{"compound": "FeHf2ZrN5", "space_group": "P1, triclinic", "method": "r²SCAN", "magnetic moment [μB per atom]": 0.00}
{"compound": "YCrF6", "space_group": "R-3, rhombohedral", "method": "TM", "magnetic moment [μB per atom]": 0.38}
{"compound": "BiCu2O4", "space_group": "I4_1/a, tetragonal", "method": "r²SCAN", "magnetic moment [μB per atom]": 0.00}
{"compound": "Heusler MnCo2Ge", "system": "under 5 GPa pressure", "method": "MS2", "magnetic moment [μB per atom]": 1.25, "observed": "MnCo2Ge (Fm-3m) at ambient pressure: saturation moment per atom 1.27 μB (low temperature compared to Tc, SQUID magnetometry)"}